Computed values

crystal & space group & theory & volume of the conventional unit cell [Å³] & number of atoms in the cell & volume per atom [Å³] \\
\hline
Mn$_3$Sn & P6$_3$/mmc, hexagonal & r2SCAN+D4 & 131.0 & 8 & 16.37 \\